First-principles data

HSE06+D3 predicts that Be4PoTe3 (Pmn2_1, no. 31) has a magnetic moment of 0.00 μB/formula unit.

r2SCAN+rVV10 predicts that BaBi2 (P2_1/m, no. 11) has a M_tot of 0.00 μB per formula unit.

r²SCAN gives itsiite (Ba2CaSi4B2O14) a net magnetic moment of 0.00 μB/formula unit.

HSE06 gives CaSn(CO3)2 (P1, no. 1) a magnetic moment of 0.00 μB/formula unit.